First-principles data

At the r2SCAN level, Sn-119 Moessbauer spectrometry of IrSnZr6 in Pm-3 shows a δ(Sn) relative to CaSnO3 or SnO2 of 1.56 mm/s and a quadrupole splitting ΔE_Q of Sn of 0.00 mm/s.
According to r2SCAN, palmierite-type barium orthovanadate (remark: without LO-TO splitting) has a highest Γ-point phonon frequency of 871 cm⁻¹.
According to r2SCAN+U, CuCoO3 in R-3 (at 600 K) has an upper cut-off frequency enclosing 50% of the integrated spectral thermal conductivity κ(ω) of 109 cm⁻¹ and an upper cut-off frequency enclosing 90% of the integrated spectral thermal conductivity κ(ω) of 232 cm⁻¹.
At the PET-OMat-S (machine-learned potential) level, CrSb2Zr6 in P-62m (ε_[1-100] = -1.5%, uniaxial) shows an atomic volume of 21.5 A^3/atom.
At the r2SCAN+rVV10 level, AtBiS in P2_1/m shows an occupied At 6p band center relative to the valence band maximum of -1.44 eV.
At the r2SCAN50 level, BaNiS4Sr2 in C2/c (remark: not the ground state) shows a total magnetic moment per atom of 0.25 μB/atom.
According to r2SCAN, S8ScZr4 in R-3m has a Sc 3d PDOS per atom integrated over occupied states of 1.8, a Zr 4d PDOS per atom integrated over occupied states of 2.8, a S 3p PDOS per atom integrated over occupied states of 4.6 and a DOS-weighted average of E − E_F over occupied S 3p states of -4.17 eV.
At the r2SCAN+D4 level, KEuPSe4 in P21/m shows a ΔE_f of -1.15 eV/atom.